Calculated properties

crystal  symmetry  case  theory  remark  result
orthorhombic AuAg2Pt2Ba  Cccm, No. 66  -  AM05  doubtful: it includes the strain energy of another functional's geometry  E_f -0.29 eV/atom
trigonal Fe4WNb  P-3m1, No. 164  -  r2SCAN  -  B_0 203 GPa
tetragonal HfF4  -  absolute temperature 600 K  r2SCAN  -  median heat-carrier MFP 11 nm; median group velocity of heat-carrying phonons 3.2 km/s; median lifetime of heat-carrying phonons 3.2 ps
trigonal RhNiAsO6  P-31c, No. 163  -  r2SCAN+U  -  calculated energy gap E_g in the insulating spin channel 2.71 eV
tetragonal Ir9RuFe2  P4/mmm, No. 123  -  r2SCAN  -  ⟨q_Bader⟩(Fe) 0.91 e; ⟨q_Bader⟩(Ru) 0.42 e; ⟨q_Bader⟩(Ir) -0.25 e
hexagonal Sn3PdRu2Mg3  P-62m, No. 189  -  r2SCAN  -  N(E_F) including spin-orbit coupling 0.43 per eV per atom
γ-Zn8Au5  I-43m, No. 217  -  r2SCAN  -  Au 5d partial density of states at the Fermi level per eV per Au atom 0.029; Zn 3d partial density of states at the Fermi level per eV per Zn atom 0.002
monoclinic CrCu2Tl2Se4  C2/m, No. 12  -  HSE06  -  calculated electronic band gap 0.00 eV
orthorhombic Rh2GeSb  Pmc21, No. 26  -  r2SCAN  -  bare plasma frequency ω_pl 3.63 eV; root-mean-square Fermi velocity 7.73 ×10⁵ m/s; interconnect figure of merit ρλ 29.1 ×10⁻¹⁶ Ω m²; plasma frequency along the direction where it is lowest 2.66 eV; largest intraband plasma frequency 4.97 eV; electrical resistivity times electron mean free path (ρ·λ) for transport along the best axis 15.5 ×10⁻¹⁶ Ω m²
rhombohedral GaAu2Sb  R-3m, No. 166  -  HSE06  -  mean atomic volume 20.9 Å3/atom
GdVO4  -  (100) film, about 7 Å thick  EV93  -  net spin moment 1.17 μB per atom
orthorhombic CuCsSe4  P212121, No. 19  -  r2SCAN+rVV10  -  elastic stiffness C44 6.3 GPa; elastic stiffness C55 12.2 GPa; elastic stiffness C66 13.0 GPa
cubic Ni2LuO4  Fd-3m, No. 227  -  r2SCAN  -  net spin moment 0.43 μB per atom
kesterite-type ZnCu2GeTe4  -  Li_Zn center  r2SCAN+rVV10 with HSE06 band edges  -  transition level ε(−1/0) measured from the VBM 0.02 eV; transition level ε(−1/0) measured down from the CBM 0.53 eV
tetragonal CrSrF4  I4/mcm, No. 140  absolute temperature 600 K  r2SCAN+U  -  third-order anharmonic force in classically sampled thermal configurations as a percent of the harmonic force 29; four-phonon percentage of the total scattering rate of heat-carrying phonons 23; percent of lattice heat conduction due to interband phonon tunneling 22
orthorhombic PdNiSr2O5  Cmc21, No. 36  -  r2SCAN+U shifted to the HSE06 gap  -  real part of the refractive index for E ∥ a at 589 nm 2.72; real part of the refractive index for E ∥ b at 589 nm 2.73; n (E ∥ c, λ = 589 nm) 2.40
Mg2AgGaTe4  I-42m  -  HSE06  -  lowest optical phonon frequency at Γ (imaginary shown as negative) 41.36 1/cm
trigonal UTlRbBr6  P-31c, No. 163  -  r2SCAN+U  -  300 K effective density of valence-band states N_V 1.9e+20 per cm³; separation of the two highest valence bands in the VBM spin channel 0.00 eV; energy spacing ΔE between the α- and β-spin valence-band tops 0.67 eV
Cu3Au(111) contact to single-layer SnS2  -  -  r2SCAN+rVV10 with HSE06 band edges  the sheet didn't stay whole; this method failed a lab check: a barrier's change between two contacts, against spectra  E_c − E_F at the interface 0.222 eV; E_F − E_v at the interface 2.241 eV
Zr3AsN  Cmcm  -  r2SCAN  -  elastic stiffness C44 86.2 GPa; elastic stiffness C55 115 GPa; elastic stiffness C66 130 GPa
cubic Mn4Li3KF12  Im-3, No. 204  -  r2SCAN+U  -  Neel temperature 55 K; T_MFA 76 K; Weiss constant θ -75 K; spin-wave bandwidth 7.9 meV; maximum magnon velocity 2.7 km/s
rhombohedral La8O5N3  R-3m, No. 166  -  r2SCAN  -  mean atomic volume 17.6 Å3/atom
LiNpTi2O8  C2/m  -  r2SCAN  -  average Bader volume of Li 3.0 Å^3; average Bader volume of Np 13.0 Å^3; average Bader volume of Ti 7.2 Å^3; average Bader volume of O 13.5 Å^3
monoclinic PbFr2S2  P21/c, No. 14  -  r2SCAN+rVV10  -  E_above_hull 0.0 meV per atom; volumetric mass density 6.06 g/cc; E_form (SOC) -1.006 eV/atom
tetragonal Zr5Si2Bi  I4/mcm, No. 140  -  r2SCAN  -  worst-axis ρ_0λ 25.4 ×10⁻¹⁶ Ω m²
CaNiGeN  P4/nmm  -  r2SCAN  -  elastic shear modulus 54.6 GPa; Young modulus 142 GPa; ν 0.30; volumetric mass density 5.23 g/cc; bulk modulus B 115 GPa; A_U 0.35
monoclinic C6H4CuN6O2  P21/m, No. 11  -  r2SCAN+rVV10  -  elastic stiffness C44 4.7 GPa; elastic stiffness C55 4.1 GPa; elastic stiffness C66 3.1 GPa; elastic stiffness C15 -2.7 GPa; elastic stiffness C25 -3.6 GPa; elastic stiffness C35 6.1 GPa
tetragonal Mn2HfSi2  I4/mmm, No. 139  -  r2SCAN  -  Im ε_inter at ħω = 3 eV 12; Im ε_inter at ħω = 5 eV 10
monoclinic Ce2SbS5Br  P21/c, No. 14  -  r2SCAN  -  E_f -1.56 eV/atom
Sr2Ca2Mg  I4/mmm  -  r2SCAN  -  calculated electronic band gap 0.00 eV
cubic BeZn3S4  P-43m, No. 215  -  r2SCAN+rVV10  -  volumetric mass density 3.84 g/cc; E_hull (compound itself excluded from the hull) 19 meV per atom; cohesive energy (E_coh) 3.68 eV/atom
tetragonal Al8Cr4Er  I4/mmm, No. 139  -  r2SCAN  -  Er 5d partial density of states at the Fermi level per eV per Er atom 0.42; Cr 3d partial density of states at the Fermi level per eV per Cr atom 0.42; Al 3p partial density of states at the Fermi level per eV per Al atom 0.14